Simulation summary

[DFT-r2SCAN] Ba2Pd3Zn5 (Ibam): absorption of a small sphere in water (400 to 700 nm) = 26 μm²/μm³, absorption of a small sphere in water (700 to 1350 nm) = 5.0 μm²/μm³